We ran PET-OMAD-S (machine-learned potential) on Ti₃Si₅C₈ in No. 81 and found that its cell volume (16 atoms) is 181.6 Å³.

When K2ZrTiO6 in Cm is calculated with HSE06, the unit cell volume is 267.5 Å³, the number of formula units Z is 2 and the volume per atom is 13.38 Å³.